First-principles data

At the r2SCAN level, Na3Li2AlSi2O8 (Cmce) shows an absolute value of eQV_zz/h at the aluminum nucleus of 2.70 MHz and a maximum aluminum nuclear quadrupole resonance (NQR) frequency of 0.809 MHz.
At the r²SCAN+rVV10 level, C28H12F4N4O2S2 (P-1) shows an absolute value of eQV_zz/h at the sulfur nucleus of 31.4 MHz and a maximum sulfur nuclear quadrupole resonance (NQR) frequency of 17.9 MHz.
At the r2SCAN level, MnAu6Ge (I4/mmm) shows an absolute value of eQV_zz/h at the germanium nucleus of 12.9 MHz and a maximum germanium nuclear quadrupole resonance (NQR) frequency of 2.15 MHz.
At the r²SCAN+U level, Sr3PbNiO6 (R-3c) shows an absolute value of eQV_zz/h at the oxygen nucleus of 4.28 MHz and a maximum oxygen nuclear quadrupole resonance (NQR) frequency of 1.23 MHz.
According to r²SCAN+rVV10, SrLaAuSeS2 (Cmcm) has an absolute value of eQV_zz/h at the lanthanum nucleus of 18.7 MHz, a maximum lanthanum nuclear quadrupole resonance (NQR) frequency of 3.90 MHz, an EFG Vzz (Se) of -15.8 ×10²¹ V/m², an EFG asymmetry parameter η at the Se site of 0.44, an EFG Vzz (S) of 9.81 ×10²¹ V/m² and an EFG asymmetry parameter η at the S site of 0.03.
According to r2SCAN, LaNiGe3 (I4mm) has an absolute value of eQV_zz/h at the nickel nucleus of 5.93 MHz and a maximum nickel nuclear quadrupole resonance (NQR) frequency of 2.96 MHz.
At the r²SCAN+U level, CuNi2(PO4)2 (P-1) shows an absolute value of eQV_zz/h at the nickel nucleus of 15.0 MHz, a maximum nickel nuclear quadrupole resonance (NQR) frequency of 7.51 MHz, an EFG Vzz (P) of -2.30 ×10²¹ V/m² and an EFG asymmetry parameter η at the P site of 0.36.
According to r2SCAN, K2Pt(CN)4Cl2 (P21/c) has an absolute value of eQV_zz/h at the chlorine nucleus of 63.4 MHz and a maximum chlorine nuclear quadrupole resonance (NQR) frequency of 31.7 MHz.
At the r²SCAN+rVV10 level, Y3Ag3Bi4 (I-43d) shows an absolute value of eQV_zz/h at the bismuth nucleus of 329 MHz and a maximum bismuth nuclear quadrupole resonance (NQR) frequency of 54.8 MHz.
According to r²SCAN+U, Zn2NiAsO6 (C2/c) has an absolute value of eQV_zz/h at the nickel nucleus of 15.5 MHz, a maximum nickel nuclear quadrupole resonance (NQR) frequency of 7.78 MHz, an EFG Vzz (As) of -1.10 ×10²¹ V/m², an EFG asymmetry parameter η at the As site of 0.55, an absolute value of eQV_zz/h at the arsenic nucleus of 8.30 MHz and a maximum arsenic nuclear quadrupole resonance (NQR) frequency of 4.35 MHz.
At the r²SCAN+rVV10 level, K2Na(CO3)(HCO3)·2H2O (Pnma) shows an absolute value of eQV_zz/h at the sodium nucleus of 4.77 MHz and a maximum sodium nuclear quadrupole resonance (NQR) frequency of 2.45 MHz.
At the r²SCAN+rVV10 level, LaZnInSe3 (Cmcm) shows an absolute value of eQV_zz/h at the zinc nucleus of 10.1 MHz, a maximum zinc nuclear quadrupole resonance (NQR) frequency of 3.02 MHz, an EFG Vzz (In) of -1.82 ×10²¹ V/m², an EFG asymmetry parameter η at the In site of 0.37, an absolute value of eQV_zz/h at the indium nucleus of 33.9 MHz and a maximum indium nuclear quadrupole resonance (NQR) frequency of 5.59 MHz.